Computed values

With HSE06, we obtain for Sr2PdO3 in Immm a net magnetic moment of 0.00 μB/formula unit.
Calculations on PtNi3 in I4/mmm, tetragonal with LDA yield a net magnetic moment of 2.14 μB/formula unit.
Calculations on GaInPb2Te5 in Cmc2_1, orthorhombic with r2SCAN+rVV10 yield a net magnetic moment of 0.00 μB/formula unit.
With r2SCAN, we obtain for MnCrMoO6 in P42nm a net magnetic moment of 0.00 μB/formula unit.
Calculations on CuK2P in Cmcm, orthorhombic with optB86b-vdW yield a net magnetic moment of 0.00 μB/formula unit.
Calculations on Mn2Y2O5 in C2/m, monoclinic with r2SCAN+U yield a net magnetic moment of 0.00 μB/formula unit.
Calculations on PbSnV2H2 in Pmm2, orthorhombic with r2SCAN (remark: another spin order may be lower) yield a net magnetic moment of 3.48 μB/formula unit.
Calculations on Bi2MnSe2Te2 in R3m, rhombohedral with vdW-DF (remark: another spin order may be lower) yield a net magnetic moment of 5.00 μB/formula unit.